| Formula | Space group | Functional | Remark | Electron effective mass [electron masses] |
|---|---|---|---|---|
| ordered Cs0.5Li0.5FeCl4 | C2/m | r2SCAN+U+rVV10 | - | 35.00 |
| K2OsBr4Cl2 | C2/m | r2SCAN+rVV10 | - | 8.50 |
| TlIn3H4Se4 | P1 | rVV10 | - | 0.23 |
| Ca2GeI6 | R-3m | HSE06+D3(BJ) | - | 0.35 |
| MgMn3Br8 | R-3m | r2SCAN+U+rVV10 | - | 2.20 |
| C8H6N2O2 | P-1 | r2SCAN+rVV10 | - | 4.40 |
| CaMgGeO4 | Pnma | r2SCAN meta-GGA | - | 0.44 |
| K2CdZn2Te4 | C2/m | r2SCAN+rVV10 | - | 0.61 |
| CaLaMnFeO6 | Pc | r2SCAN+U | - | 1.50 |
| IrNTe | P21/c | DFT (PBEsol) | doubtful: two programs disagree under PBEsol | 0.67 |
| RhTeBr | R3m | DFT-LDA | - | 0.54 |
| AgIn2SbTe2 | Cmc21 | r2SCAN+rVV10 | - | 0.08 |
| HoYO2Te | P21/m | r2SCAN meta-GGA | - | 0.67 |
| Sr3ZnO4 | Cmmm | r2SCAN meta-GGA | - | 0.33 |
| HfCl4 | P2/c | r2SCAN+rVV10 | - | 3.30 |
| Li2CaTiO4 | I-42m | r2SCAN meta-GGA | - | 4.60 |